DFT results

r2SCAN+rVV10 run on rhombohedral Cl6DyK2Li (R3, #146) finished: unit cell volume (hexagonal axes) = 842.7 Å³, number of atoms in the cell = 30
PET-OMat-S (machine-learned potential) run on trigonal Au3Ga2 (P-3m1, #164) finished: unit cell volume = 97.59 Å³, number of atoms in the cell = 5
r2SCAN-L run on tetragonal Ag3RuY4 (P4/mmm, #123) finished: unit cell volume = 182.8 Å³, number of formula units Z = 1
PET-MAD-S 1.6 (machine-learned potential) run on rock salt CNb finished: unit-cell volume (8 atoms) = 91.14 Å³
r²SCAN run on cubic In4NSb3 (P-43m, #215) finished: unit-cell volume (8 atoms) = 233.9 Å³
SCAN run on hexagonal CSi (P-6m2, #187) finished: unit cell volume (4 atoms) = 43.57 Å³
PET-OMat-S+D3(BJ) (machine-learned potential) run on cubic InN finished: unit cell volume = 126.1 Å³, number of formula units Z = 4
PET-MAD-S 1.6 (machine-learned potential) run on β-AuCd finished: conventional cell volume = 37.67 Å³, number of formula units Z = 1
r²SCAN run on La2RhIrGe2 (P-4m2) finished: volume of the unit cell = 132.6 Å³, number of formula units Z = 1
r²SCAN run on Rb3NaAu2Bi2 (Pm) finished: unit-cell volume = 292.6 Å³, number of formula units Z = 1
r2SCAN+rVV10 run on trigonal NiTeW (P3m1, #156) finished: conventional cell volume = 50.65 Å³, number of formula units Z = 1, volume per atom = 16.88 Å³
r²SCAN run on Ca3ZrO5 (P21/c) finished: cell volume = 484.6 Å³, number of formula units Z = 4
r²SCAN run on L12 Cu3Pd (Pm-3m, #221) finished: volume of the unit cell (4 atoms) = 49.51 Å³
r²SCAN run on BaSr4Ca15 (P4/mmm) finished: unit cell volume = 936.6 Å³, number of atoms in the cell = 20, volume per atom = 46.83 Å³
AM05 run on monoclinic Ni10TaTi (C2/m, #12) finished: unit-cell volume (24 atoms) = 265.9 Å³
TM run on hexagonal FeSi (P6/mmm, #191) finished: volume of the unit cell (6 atoms) = 76.19 Å³
GGA-PBEsol run on tetragonal CHfOZr (P4/mmm, #123) finished: conventional cell volume = 48.07 Å³, number of formula units Z = 1
GGA-PBE run on rhombohedral ErFe17Nd (R3m, #160) finished: unit cell volume (hexagonal axes, 57 atoms) = 774.6 Å³
r²SCAN run on orthorhombic AgLaPdSr (Amm2, #38) finished: volume of the conventional unit cell (Z = 2) = 224.9 Å³, volume per atom = 28.11 Å³
GGA-PBEsol run on triclinic AlFe3InSi3 (P-1, #2) finished: volume of the conventional unit cell (16 atoms) = 203.7 Å³
r²SCAN run on orthorhombic HfTcZr (Cmcm, #63) finished: cell volume = 230.8 Å³, number of formula units Z = 4
PET-MAD-S 1.6 (machine-learned potential) run on orthorhombic Cd2Se3TeZn2 (Pmm2, #25) finished: unit cell volume = 216.5 Å³, number of formula units Z = 1, volume per atom = 27.06 Å³
HSE06 run on trigonal Mg3Se5TeZn3 (P3m1, #156) finished: unit-cell volume (12 atoms) = 308.0 Å³, volume per atom = 25.67 Å³
HSE06 run on monoclinic AsGa2In2P3 (Cc, #9) finished: conventional cell volume = 751.9 Å³, number of atoms in the cell = 32
GGA-PBEsol run on rhombohedral Co3Ni3Pd (R3m, #160) finished: volume of the unit cell (hexagonal axes, 21 atoms) = 233.9 Å³
r²SCAN run on PdPt3S3Te (Pm) finished: volume of the unit cell (Z = 1) = 164.7 Å³
HISS run on rhombohedral AgAuBr6 (R-3, #148) finished: volume of the conventional unit cell (hexagonal axes) = 693.2 Å³, number of atoms in the cell = 24
r²SCAN run on Al2Ti7O15 (C2/m) finished: conventional cell volume (Z = 2) = 500.6 Å³
r²SCAN run on tetragonal AgGaHg2O4 (I-42m, #121) finished: conventional cell volume = 247.7 Å³, number of formula units Z = 2
r²SCAN run on orthorhombic GaRuY3 (Fmmm, #69) finished: unit cell volume (40 atoms) = 952.4 Å³
GGA-PBE run on tetragonal BaCeO6Ti2 (P4/mmm, #123) finished: cell volume V (Z = 1) = 125.9 Å³, volume per atom = 12.59 Å³
r2SCAN+rVV10 run on monoclinic C32H30Cl2N6Pd (C2, #5) finished: volume of the conventional unit cell (142 atoms) = 1437 Å³